Computed values

NiIr3 [Pm-3m, #221] by HSE12s (remark: doubtful) → conventional cell volume 53.77 Å³, number of atoms in the cell 4
VCoSi [Pnma, #62] by PBE → conventional cell volume 144.4 Å³, number of formula units Z 4